DFT results

DFT-r2SCAN gives PdCr7N16 in No. 187 a density of 5.59 g/cm³, an energy above competing phases of 404 meV/atom, a cohesive energy of 4.49 eV/atom and a states at Fermi level of 0.33 per eV per atom.
DFT-HSE06 predicts that CaFeO3 in R-3c has a calculated gap of one spin of 2.39 eV.
DFT-r2SCAN gives Ti5Zn4Ga in P4/mmm a site moments (Ga) of -0.03 μB.
DFT-PBEsol predicts that substitutional Gd on the Bi site (Gd_Bi) in zircon-type BiVO4 (1-in-6 replacement) has a lattice constant a of 7.285 Å, a lattice constant c of 6.386 Å, a mean distance from the doped site to its 8 nearest neighbours of 2.401 Å and a change in volume per atom of -0.802 %.
DFT-r2SCAN predicts that Nd4Ni4In in No. 71 (remark: 4f moments left out) has a net moment of 0.0 μB per atom.
r2SCAN+rVV10 predicts that C16H12 in No. 14 has an energy above hull of 252 meV/atom, a cohesive energy of 5.29 eV/atom and a density of 1.30 g/cm³.
DFT-r2SCAN predicts that FeB-type YPt in No. 62 has a mean Bader charge (Y) of 1.74 e and a mean Bader charge (Pt) of -1.74 e.
DFT-r2SCAN predicts that CaInGa in No. 187 has a mean interband ε2 from 800 to 2500 nm of 12.
DFT-r2SCAN predicts that V2RhPt5 in No. 38 has a mean Bader basin volume (V) of 9.0 Å³, a mean Bader basin volume (Rh) of 14.7 Å³ and a mean Bader basin volume (Pt) of 16.7 Å³.
r2SCAN and r2SCAN+rVV10 predicts that C8H6CdClN3O3S in P21 (remark: signs depend on the cell's orientation) has an ions' part of the Pockels coefficient (r41) of -0.50 pm/V, an ions' part of the Pockels coefficient (r61) of 0.59 pm/V, an ions' part of the Pockels coefficient (r12) of -0.41 pm/V, an ions' part of the Pockels coefficient (r43) of -0.14 pm/V, an ions' part of the Pockels coefficient (r52) of 0.25 pm/V and an ions' part of the Pockels coefficient (r63) of -0.01 pm/V.
DFT-r2SCAN gives Y6MoO12 in No. 148 a mean Bader charge (Y) of 2.24 e, a mean Bader charge (Mo) of 2.91 e and a mean Bader charge (O) of -1.36 e.
DFT-r2SCAN gives SrAg2ZnSn in No. 44 an absorption of a small sphere in water (400 to 700 nm) of 22 μm²/μm³ and an absorption of a small sphere in water (700 to 1350 nm) of 4.9 μm²/μm³.
PET-OMat-S+D3(BJ) (machine-learned potential) predicts that C15H10O2 in No. 2 (remark: without LO-TO splitting) has a top optical phonon of 3168 cm⁻¹.
r2SCAN+rVV10 predicts that a-(Ta0.76Nb0.24)2O5 (remark: a learned potential made the glass) has a mean Born charge (Nb) of 6.33 e, a mean Born charge (O) of -2.57 e and a mean Born charge (Ta) of 6.43 e.
r2SCAN shifted to the HSE06 gap + spin-orbit coupling predicts that K4TlBr5 in No. 71 has an onset of direct absorption at 1 per μm of 3.97 eV, a calculated onset above band gap of 0.04 eV, an onset of direct absorption at 10 per μm of 4.02 eV, a direct absorption at 589 nm of 0.00 per μm and an efficiency of an ideal solar cell 0.5 μm thick by direct absorption of 0.0 %.
DFT-r2SCAN gives Li2ScHfPd2In2 in P-4m2 an absorption of a small sphere in water (400 to 700 nm) of 11 μm²/μm³ and an absorption of a small sphere in water (700 to 1350 nm) of 1.9 μm²/μm³.
DFT-r2SCAN predicts that Zr2NbRu in P4/mmm has a states at the Fermi level per eV per atom of its element (Zr 4d) of 0.72, a states at the Fermi level per eV per atom of its element (Nb 4d) of 1.22 and a states at the Fermi level per eV per atom of its element (Ru 4d) of 0.38.
r2SCAN+rVV10 with HSE06 band edges predicts that substitutional Ni on the Hf site (Ni_Hf) in Hf2TeS6 in No. 12 has a unpaired electrons (charge 0) of 0.00, a unpaired electrons (charge -1) of 1 and a unpaired electrons (charge -2) of 2.
DFT-r2SCAN gives Ag2CdSiS4 in No. 121 (300 K) a lattice thermal conductivity within one 100 nm grain (a) of 0.61 W/(m K), a lattice thermal conductivity within one 100 nm grain (b) of 0.61 W/(m K) and a lattice thermal conductivity within one 100 nm grain (c) of 0.41 W/(m K).
DFT-PBEsol gives Ba2LaBiO6 in No. 225 a shear modulus (Hill average) of 34.13 GPa, a Young's modulus (Hill average) of 93.29 GPa, an elastic constant C11 of 231.7 GPa, an elastic constant C12 of 59.26 GPa and an elastic constant C44 of 16.23 GPa.
DFT-r2SCAN predicts that GeSiON2 in No. 8 has a hole mass (along a) of 1.7 m_e, a hole mass (along b) of 3.0 m_e and a hole mass (along c) of 19 m_e.
DFT-PBEsol predicts that Co4NiPt3 in No. 8 has a mean distance from the Ni site to its 13 nearest neighbours of 2.648 Å.
HSE06 + spin-orbit coupling predicts that mobile electrons in HfO2 in No. 61 has a highest power factor over relaxation time (300 K) of 4.8 ×10¹⁰ W/(m K² s) and a highest power factor over relaxation time (600 K) of 14 ×10¹⁰ W/(m K² s).
DFT-r2SCAN gives MoN2 in P63/mmc a bulk over shear modulus of 1.61, a longitudinal sound speed of 9.37 km/s, a transverse sound speed of 5.46 km/s, a mean sound speed of 6.06 km/s, a Debye temperature of 854 K and a minimum lattice thermal conductivity of 2.5 W/(m K).